First-principles data

Cd5Hg2S6Se (space group Imm2), -1% uniaxial strain along [100]
functional: r²SCAN
volume per atom: 26.0 Å3/atom